Calculated properties

| crystal | system | theory | remark | formation energy at the VBM for charge state +1 [eV] | formation energy at the VBM for charge state 0 [eV] |
|---|---|---|---|---|---|
| 2H-silicon carbide | phosphorus replacing carbon, growth conditions giving the lowest defect formation energy | r2SCAN with HSE06 band edges | further charges may be stable | 0.08 | 3.20 |